{"compound": "ZnTe", "space_group": "P63mc", "system": "at 1 GPa", "method": "HSE06", "theoretical smallest direct gap [eV]": 2.276, "measured": "ZnTe (cubic, F-43m) at ambient pressure: band gap 2.26 eV (300 K)"}
{"compound": "CsAc₂F₇ (100)", "space_group": "#65", "system": "15.5 Å film", "method": "HSE06", "surface ionization energy [eV]": 8.75}
{"compound": "AgBiO₂", "space_group": "#15", "method": "r2SCANh", "net magnetic moment [μB/atom]": 0.00}
{"compound": "Co₃SnN", "space_group": "#227", "method": "r²SCAN", "interband ε2 (0.5 eV)": 16, "interband ε2 (0.75 eV)": 38, "interband ε2 (1 eV)": 49, "interband ε2 (1.25 eV)": 37, "interband ε2 (1.5 eV)": 29, "interband ε2 (2 eV)": 21}
{"compound": "LaNiSb2", "space_group": "I4/mmm", "method": "r²SCAN", "interband ε2 (0.5 eV)": 60, "interband ε2 (0.75 eV)": 41, "interband ε2 (1 eV)": 25, "interband ε2 (1.25 eV)": 17, "interband ε2 (1.5 eV)": 15, "interband ε2 (2 eV)": 12}
{"compound": "Zn2Sn2As3P", "space_group": "C2", "system": "O on P's site", "method": "r2SCAN+rVV10 with HSE06 band edges", "remark": "further charges may be stable", "zero phonon line (hole capture at charge 0) [eV]": 0.55, "relaxation energy (hole capture at charge 0) [eV]": 0.14, "mean phonon energy (hole capture at charge 0) [meV]": 24, "lower bound on the Huang Rhys factor (hole capture at charge 0)": 6.0, "classical barrier to nonradiative capture (hole capture at charge 0) [eV]": 0.30, "emission peak if radiative (hole capture at charge 0) [eV]": 0.41}
{"compound": "In₄Sb₃Se (001)", "space_group": "#121", "system": "half a plane of In termination above SbSe and, on the other side, half a plane of In termination above 2 Sb", "method": "r2SCAN+rVV10", "mean surface energy [J/m²]": 0.51, "mean tensile surface stress averaged over directions [N/m]": 1.1}
{"compound": "BaAsSe₃", "space_group": "#14", "system": "substitutional fluorine impurity at the selenium site, site 4e at 0.13 0.19 0.95, in the growth that favours it most", "method": "r2SCAN+rVV10 with HSE06 band edges", "remark": "further charges may be stable", "formation energy with Fermi level at valence band top (charge +1) [eV]": 0.56, "formation energy with Fermi level at valence band top (charge -1) [eV]": 2.44}
{"compound": "Gd₃Ga₅O₁₂", "space_group": "#230", "method": "PBEsol+SOC", "net magnetic moment [μB/atom]": 1.04}
{"compound": "ScNiPd", "space_group": "C2/m", "method": "r²SCAN", "nearest neighbours (Sc–Ni) [Å]": 2.60, "nearest neighbours (Ni–Pd) [Å]": 2.72, "nearest neighbours (Pd–Pd) [Å]": 2.73}
{"compound": "La2AsTe", "space_group": "R-3m", "method": "r2SCAN+rVV10", "absorption of a small sphere in water (400 to 700 nm) [μm²/μm³]": 7.7, "absorption of a small sphere in water (700 to 1350 nm) [μm²/μm³]": 17}
{"compound": "BiZr₄N₂S", "space_group": "#187", "method": "r²SCAN", "permittivity at 633 nm (ε1)": -4.5, "permittivity at 633 nm (ε2)": 22}
{"compound": "ordered Mg₀.₄Cd₀.₆Te₀.₂S₀.₈", "space_group": "#119", "system": "substitutional nitrogen impurity at the sulfur site, site 4f at 0 0.5 0.64", "method": "r2SCAN+rVV10 with HSE06 band edges", "remark": "further charges may be stable", "zero phonon line (electron capture at charge 0) [eV]": 1.37}
{"compound": "CaGa2S4", "space_group": "Fddd", "system": "interstitial Ga", "method": "r2SCAN with HSE06 band edges", "zero phonon line (hole capture at charge -1) [eV]": 2.65, "relaxation energy (hole capture at charge -1) [eV]": 0.52, "mean phonon energy (hole capture at charge -1) [meV]": 32, "lower bound on the Huang Rhys factor (hole capture at charge -1)": 16.4, "classical barrier to nonradiative capture (hole capture at charge -1) [eV]": 2.19, "emission peak if radiative (hole capture at charge -1) [eV]": 2.14}
{"compound": "PrPdHg", "space_group": "#189", "method": "r²SCAN", "mean Bader basin volume (Pr) [Å³]": 20.9, "mean Bader basin volume (Pd) [Å³]": 22.9, "mean Bader basin volume (Hg) [Å³]": 25.6}
{"compound": "Sc2RuBi", "space_group": "P4/mmm", "method": "r²SCAN", "states at the Fermi level [per eV per atom]": 0.28}
{"compound": "CsSr₂GaO₄", "space_group": "#63", "method": "r²SCAN", "formation energy [eV/atom]": -2.44}
{"compound": "pyrochlore Gd₂Hf₂O₇", "method": "r2SCAN and HSE06", "highest polar longitudinal frequency [cm-1]": 681}
{"compound": "Ca3STe2", "space_group": "P-3m1", "system": "neutral O interstitial, 24-atom cell, from the pure elements", "method": "r2SCAN-L", "remark": "doubtful: it includes the strain energy of another functional's geometry", "formation energy [eV]": -1.10}
{"compound": "HgBeS₂", "space_group": "#33", "system": "substitutional cobalt impurity at the mercury site, in the growth that favours it most", "method": "r2SCAN with HSE06 band edges", "remark": "further charges may be stable", "formation energy with Fermi level at valence band top (charge -3) [eV]": 8.78}
{"compound": "TiVWCr", "space_group": "#216", "method": "r²SCAN", "electrons per atom (filled shells, Cr 3d)": 5.2, "band centre from the Fermi level (filled shells, Cr 3d) [eV]": -1.62}
{"compound": "TiO₂-II", "space_group": "#60", "system": "substitutional gallium impurity at the titanium site", "method": "r2SCAN with HSE06 band edges", "zero phonon line (electron capture at charge 0) [eV]": 3.59, "relaxation energy (electron capture at charge 0) [eV]": 1.01, "mean phonon energy (electron capture at charge 0) [meV]": 60, "lower bound on the Huang Rhys factor (electron capture at charge 0)": 16.8, "classical barrier to nonradiative capture (electron capture at charge 0) [eV]": 1.65, "emission peak if radiative (electron capture at charge 0) [eV]": 2.58}
{"compound": "ZrTiV3Ir", "space_group": "R3m", "method": "HSE06", "density of states within about 0.2 eV of the Fermi level [states/eV per atom]": 0.287}
{"compound": "Ti2VCu", "space_group": "P42/mmc", "method": "r²SCAN", "volume [Å³/atom]": 14.4}